hexagonal TaB$_2$(10$\bar{1}$1)/wolframite InNbO$_4$(110) stack; r2SCAN+rVV10; shortest nearest-neighbor distance across the interface: 1.46 Å; interface dipole Δ: 0.380 eV